First-principles data

CaCeAc2P4 in P2/m by r2SCAN+rVV10 shifted to the HSE06 gap => calculated absorption onset relative to the band gap 0.09 eV, threshold energy for direct absorption of 10 per micrometer 1.00 eV, α_direct at λ = 589 nm 34 per μm, theoretical maximum power conversion efficiency of a 0.5 μm thick solar cell from direct absorption 9.7 %
trigonal TlFe2Br6Cl2 in P-3 by r2SCAN+U+rVV10 shifted to the HSE06 gap => calculated absorption onset relative to the band gap 0.99 eV, threshold energy for direct absorption of 10 per micrometer 2.13 eV, α_direct at λ = 589 nm 7.7 per μm, theoretical maximum power conversion efficiency of a 0.5 μm thick solar cell from direct absorption 8.9 %
triclinic OsBrCl4 in P-1 by r2SCAN+rVV10 shifted to the HSE06 gap => calculated absorption onset relative to the band gap 0.06 eV, threshold energy for direct absorption of 10 per micrometer 1.88 eV, α_direct at λ = 589 nm 20 per μm, theoretical maximum power conversion efficiency of a 0.5 μm thick solar cell from direct absorption 27.2 %
rhombohedral SnS (tin sulfide) in R3m by r2SCAN+rVV10 shifted to the HSE06 gap => calculated absorption onset relative to the band gap 0.01 eV, threshold energy for direct absorption of 10 per micrometer 0.75 eV, α_direct at λ = 589 nm 46 per μm, theoretical maximum power conversion efficiency of a 0.5 μm thick solar cell from direct absorption 3.7 %
monoclinic Pd2RuF8 (palladium ruthenium fluoride) in C2/m by r2SCAN shifted to the HSE06 gap => calculated absorption onset relative to the band gap 0.37 eV, threshold energy for direct absorption of 10 per micrometer 3.05 eV, α_direct at λ = 589 nm 0.00 per μm, theoretical maximum power conversion efficiency of a 0.5 μm thick solar cell from direct absorption 7.9 %
monoclinic RhAsS4 in C2/m by r2SCAN+rVV10 shifted to the HSE06 gap => calculated absorption onset relative to the band gap 0.25 eV, threshold energy for direct absorption of 10 per micrometer 1.92 eV, α_direct at λ = 589 nm 20 per μm, theoretical maximum power conversion efficiency of a 0.5 μm thick solar cell from direct absorption 23.5 %
monoclinic Rb2Sm2ZrSe6 (rubidium samarium zirconium selenide) in C2/m by r2SCAN+rVV10 shifted to the HSE06 gap (remark: 4f levels left out) => calculated absorption onset relative to the band gap 0.64 eV, threshold energy for direct absorption of 10 per micrometer 2.95 eV, α_direct at λ = 589 nm 0.00 per μm, theoretical maximum power conversion efficiency of a 0.5 μm thick solar cell from direct absorption 5.0 %
monoclinic Li2Pb3NpSe6 (lithium lead neptunium selenide) in C2/m by r2SCAN+rVV10 shifted to the HSE06 gap => calculated absorption onset relative to the band gap 0.26 eV, threshold energy for direct absorption of 10 per micrometer 2.72 eV, α_direct at λ = 589 nm 7.6 per μm, theoretical maximum power conversion efficiency of a 0.5 μm thick solar cell from direct absorption 23.6 %